Computed values

Cs2MoCl4Br2 (I4/mmm) / HSE06 (remark: other calculations of this phase find no net moment) / total spin moment: 2.00 μB per formula unit
PuB2C (R-3m) / SOGGA / net moment: 4.50 μB/formula unit
Tl2WI2Cl4 (C2/m) / r2SCAN+U+rVV10 / net magnetic moment: 0.00 μB/formula unit
BaSi2 (I41/amd) / r2SCAN / total spin moment per formula unit: 0.00 μB
CoFeF6 (P21/c) / HSE06 / net magnetic moment: 0.00 μB per formula unit
MgMnGe (P4/nmm) / PBEsol (remark: other calculations of this phase find no net moment) / total spin moment: 1.89 μB/formula unit
Mn3AgO6 (Cc) / r2SCAN (remark: another spin order may be lower) / magnetic moment per formula unit: 10.0 μB
Pt2Re2S7Se (P3m1) / PBE+D3(BJ) (remark: another spin order may be lower) / net magnetic moment: 0.58 μB/formula unit
2H-CuInO2 / r2SCAN+rVV10 / net magnetic moment: 0.00 μB per formula unit
NiAs-type MnSe (P63/mmc) / PBE0 / net moment: 0.00 μB/formula unit
VPd3 (Pmmn) / r2SCAN / total spin moment per formula unit: 0.00 μB
Zr8Fe3Ge (P422) / r2SCAN+SOC (remark: another spin order may be lower) / total spin moment: 3.40 μB per formula unit